Compound & Symmetry & Theory & Result \\
\hline
VW$_{8}$ & I4/mmm, tetragonal & DFT-r2SCAN & atomic volume 16 Å3/atom \\
Ga$_{4}$AlInN$_{6}$ & R3, rhombohedral & DFT-r2SCAN & polycrystalline transverse sound velocity 4.195 km s⁻¹; Θ$_{D}$ (elastic) 609.0 K \\